Simulation summary

1. TmCuPb [#186]: r2SCAN with spin–orbit coupling (remark: The undoped crystal's own electrons and holes change the coefficient by 10 μV/K or more up to 10²⁰ per cm³ at 300 K, up to 10²¹ at 600 K and up to 10²¹ at 900 K, and the second set's often at heavier doping and lower temperature too. Those values, of which some even have their sign reversed, hang on the overlap, and on giving electrons and holes the same relaxation time. r2SCAN can close a real gap. In the DFT code and without spin-orbit coupling, HSE06 gives these bands no gap) intrinsic σ/τ at 300 K 85 ×10¹⁸ per Ω m s, intrinsic σ/τ at 600 K 85 ×10¹⁸ per Ω m s, intrinsic σ/τ at 900 K 85 ×10¹⁸ per Ω m s
2. Zr₂N₂Se [#194]: r2SCAN with spin–orbit coupling (remark: The undoped crystal's own electrons and holes change the coefficient by 10 μV/K or more up to 10¹⁸ per cm³ at 600 K and up to 10¹⁹ at 900 K, and the second set's often at heavier doping and lower temperature too. Those values hang on the gap, and on giving electrons and holes the same relaxation time. r2SCAN usually makes a gap too narrow) undoped electrical conductivity over relaxation time along the a axis at 300 K 4.6e-06 ×10¹⁸ per Ω m s, undoped electrical conductivity over relaxation time along the a axis at 600 K 0.0085 ×10¹⁸ per Ω m s, undoped electrical conductivity over relaxation time along the a axis at 900 K 0.14 ×10¹⁸ per Ω m s, conductivity-to-relaxation-time ratio (undoped, c direction, 300 K) 4e-06 ×10¹⁸ per Ω m s, conductivity-to-relaxation-time ratio (undoped, c direction, 600 K) 0.0059 ×10¹⁸ per Ω m s, conductivity-to-relaxation-time ratio (undoped, c direction, 900 K) 0.079 ×10¹⁸ per Ω m s
3. Ag₈Te₃Se [#1]: r2SCAN with spin–orbit coupling (remark: The undoped crystal's own electrons and holes change the coefficient by 10 μV/K or more up to 10¹⁹ per cm³ at 600 K and up to 10²⁰ at 900 K, and the second set's often at heavier doping and lower temperature too. Those values, of which some even have their sign reversed, hang on the gap, and on giving electrons and holes the same relaxation time. r2SCAN usually makes a gap too narrow. HSE06 gives these bands a gap of 0.56 eV) intrinsic σ/τ along the most conductive axis at 300 K 0.0098 ×10¹⁸ per Ω m s, intrinsic σ/τ along the most conductive axis at 600 K 0.45 ×10¹⁸ per Ω m s, intrinsic σ/τ along the most conductive axis at 900 K 1.8 ×10¹⁸ per Ω m s, σ/τ (no doping, second principal direction, T = 300 K) 0.0059 ×10¹⁸ per Ω m s, σ/τ (no doping, second principal direction, T = 600 K) 0.30 ×10¹⁸ per Ω m s, σ/τ (no doping, second principal direction, T = 900 K) 1.3 ×10¹⁸ per Ω m s
4. Sr2ZnAsP [Cmc21]: r2SCAN with spin–orbit coupling undoped electrical conductivity over relaxation time along the a axis at 600 K 0.00010 ×10¹⁸ per Ω m s, undoped electrical conductivity over relaxation time along the a axis at 900 K 0.0081 ×10¹⁸ per Ω m s, intrinsic σ/τ along b at 600 K 3.5e-05 ×10¹⁸ per Ω m s, intrinsic σ/τ along b at 900 K 0.0022 ×10¹⁸ per Ω m s, conductivity-to-relaxation-time ratio (undoped, c direction, 600 K) 4.9e-05 ×10¹⁸ per Ω m s, conductivity-to-relaxation-time ratio (undoped, c direction, 900 K) 0.0037 ×10¹⁸ per Ω m s
5. Rb₂Te₅ [#12]: r2SCAN with spin–orbit coupling (remark: The undoped crystal's own electrons and holes change the coefficient by 10 μV/K or more up to 10¹⁸ per cm³ at 600 K and up to 10¹⁹ at 900 K, and the second set's often at heavier doping and lower temperature too. Those values, of which some even have their sign reversed, hang on the gap, and on giving electrons and holes the same relaxation time. r2SCAN usually makes a gap too narrow. HSE06 gives these bands a gap of 0.76 eV) intrinsic σ/τ along the most conductive axis at 300 K 0.0010 ×10¹⁸ per Ω m s, intrinsic σ/τ along the most conductive axis at 600 K 0.24 ×10¹⁸ per Ω m s, intrinsic σ/τ along the most conductive axis at 900 K 2.2 ×10¹⁸ per Ω m s, σ/τ (no doping, second principal direction, T = 300 K) 0.00038 ×10¹⁸ per Ω m s, σ/τ (no doping, second principal direction, T = 600 K) 0.079 ×10¹⁸ per Ω m s, σ/τ (no doping, second principal direction, T = 900 K) 0.52 ×10¹⁸ per Ω m s
6. MgHg₂S₃ [#36]: r2SCAN with spin–orbit coupling (remark: The undoped crystal's own electrons and holes change the coefficient by 10 μV/K or more up to 10¹⁸ per cm³ at 900 K, and the second set's often at heavier doping and lower temperature too. Those values hang on the gap, and on giving electrons and holes the same relaxation time. r2SCAN usually makes a gap too narrow. HSE06 gives these bands a gap of 1.74 eV) undoped electrical conductivity over relaxation time along the a axis at 600 K 7e-05 ×10¹⁸ per Ω m s, undoped electrical conductivity over relaxation time along the a axis at 900 K 0.0055 ×10¹⁸ per Ω m s, intrinsic σ/τ along b at 600 K 7.1e-05 ×10¹⁸ per Ω m s, intrinsic σ/τ along b at 900 K 0.0056 ×10¹⁸ per Ω m s, conductivity-to-relaxation-time ratio (undoped, c direction, 600 K) 7.3e-05 ×10¹⁸ per Ω m s, conductivity-to-relaxation-time ratio (undoped, c direction, 900 K) 0.0059 ×10¹⁸ per Ω m s
7. HfZrTiNi2Pd2As4 [Pm]: HSE06 with spin–orbit coupling smallest principal value of intrinsic σ/τ at 300 K 8.1 ×10¹⁸ per Ω m s, smallest principal value of intrinsic σ/τ at 600 K 9.8 ×10¹⁸ per Ω m s, smallest principal value of intrinsic σ/τ at 900 K 12 ×10¹⁸ per Ω m s
8. HgCd₂Te₂Se [#36]: HSE06 with spin–orbit coupling undoped electrical conductivity over relaxation time along the a axis at 600 K 0.0015 ×10¹⁸ per Ω m s, undoped electrical conductivity over relaxation time along the a axis at 900 K 0.033 ×10¹⁸ per Ω m s, intrinsic σ/τ along b at 600 K 0.0016 ×10¹⁸ per Ω m s, intrinsic σ/τ along b at 900 K 0.036 ×10¹⁸ per Ω m s, conductivity-to-relaxation-time ratio (undoped, c direction, 600 K) 0.0018 ×10¹⁸ per Ω m s, conductivity-to-relaxation-time ratio (undoped, c direction, 900 K) 0.040 ×10¹⁸ per Ω m s
9. CaAgSb [Pnma]: HSE06 with spin–orbit coupling undoped electrical conductivity over relaxation time along the a axis at 300 K 0.0013 ×10¹⁸ per Ω m s, undoped electrical conductivity over relaxation time along the a axis at 600 K 0.076 ×10¹⁸ per Ω m s, undoped electrical conductivity over relaxation time along the a axis at 900 K 0.38 ×10¹⁸ per Ω m s, intrinsic σ/τ along b at 300 K 0.0048 ×10¹⁸ per Ω m s, intrinsic σ/τ along b at 600 K 0.29 ×10¹⁸ per Ω m s, intrinsic σ/τ along b at 900 K 1.4 ×10¹⁸ per Ω m s
10. SbSeS5 [P1]: r2SCAN with spin–orbit coupling intrinsic σ/τ at 900 K 0.00018 ×10¹⁸ per Ω m s
11. Tl2PbZrSe4 [C2/c]: r2SCAN with spin–orbit coupling (remark: The undoped crystal's own electrons and holes change the coefficient by 10 μV/K or more up to 10¹⁸ per cm³ at 900 K, and the second set's often at heavier doping and lower temperature too. Those values hang on the gap, and on giving electrons and holes the same relaxation time. r2SCAN usually makes a gap too narrow. HSE06 gives these bands a gap of 0.82 eV) intrinsic σ/τ along the most conductive axis at 300 K 5.5e-06 ×10¹⁸ per Ω m s, intrinsic σ/τ along the most conductive axis at 600 K 0.0074 ×10¹⁸ per Ω m s, intrinsic σ/τ along the most conductive axis at 900 K 0.11 ×10¹⁸ per Ω m s, σ/τ (no doping, second principal direction, T = 300 K) 3.2e-06 ×10¹⁸ per Ω m s, σ/τ (no doping, second principal direction, T = 600 K) 0.0042 ×10¹⁸ per Ω m s, σ/τ (no doping, second principal direction, T = 900 K) 0.059 ×10¹⁸ per Ω m s
12. Ag₉BS₆ [#1]: HSE06 with spin–orbit coupling intrinsic σ/τ at 900 K 0.0067 ×10¹⁸ per Ω m s
13. CdGaSbS [#160]: HSE06 with spin–orbit coupling undoped electrical conductivity over relaxation time along the a axis at 600 K 0.0032 ×10¹⁸ per Ω m s, undoped electrical conductivity over relaxation time along the a axis at 900 K 0.053 ×10¹⁸ per Ω m s, conductivity-to-relaxation-time ratio (undoped, c direction, 600 K) 0.0023 ×10¹⁸ per Ω m s, conductivity-to-relaxation-time ratio (undoped, c direction, 900 K) 0.040 ×10¹⁸ per Ω m s
14. B2 CdO: r2SCAN with spin–orbit coupling (remark: The undoped crystal's own electrons and holes change the coefficient by 10 μV/K or more up to 10²¹ per cm³ at 300 K, up to 10²¹ at 600 K and up to 10²¹ at 900 K, and the second set's often at heavier doping and lower temperature too. Those values hang on the overlap, and on giving electrons and holes the same relaxation time. r2SCAN can close a real gap. HSE06 gives these bands no gap) intrinsic σ/τ at 300 K 25 ×10¹⁸ per Ω m s, intrinsic σ/τ at 600 K 29 ×10¹⁸ per Ω m s, intrinsic σ/τ at 900 K 34 ×10¹⁸ per Ω m s
15. PbP₇ [#14]: r2SCAN with spin–orbit coupling (remark: The undoped crystal's own electrons and holes change the coefficient by 10 μV/K or more up to 10¹⁸ per cm³ at 900 K, and the second set's often at heavier doping and lower temperature too. Those values hang on the gap, and on giving electrons and holes the same relaxation time. r2SCAN usually makes a gap too narrow. HSE06 gives these bands a gap of 1.21 eV) intrinsic σ/τ at 600 K 0.0014 ×10¹⁸ per Ω m s, intrinsic σ/τ at 900 K 0.045 ×10¹⁸ per Ω m s
16. Ge3TeSe2 [P3m1]: HSE06 with spin–orbit coupling intrinsic σ/τ at 300 K 9.3e-05 ×10¹⁸ per Ω m s, intrinsic σ/τ at 600 K 0.048 ×10¹⁸ per Ω m s, intrinsic σ/τ at 900 K 0.50 ×10¹⁸ per Ω m s